| formula | symmetry | method | conventional cell volume (8 atoms) [Å³] |
|---|---|---|---|
| CoFeGa₂Ir₂Zr₂ | P-4m2, tetragonal | LDA | 114.5 |